First-principles data

According to r²SCAN, Al1 Rh12 Ti3 (space group Fmm2, no. 42) has a cell volume of 896.2 Å³ and a number of formula units Z of 4.